First-principles data

At the r2SCAN+U level, monoclinic Mn3Sn3Te2O16 (space group Cm) shows a formation energy of -1.6 eV/atom. According to DFT (r2SCAN), tetragonal Th2N2Te (space group I4/mmm) has a formation energy of -2.1 eV/atom. At the DFT-PBEsol level, InFe5S8 (space group C2/m) shows a formation energy of -0.5 eV/atom. At the DFT (r2SCAN) level, tetragonal intermetallic Rh4AgGa5 (space group P4/mmm) shows a formation energy of -0.5 eV/atom. According to DFT (r2SCAN), Ca2IrZnC (space group P4/mmm) has a formation energy of -0.3 eV/atom.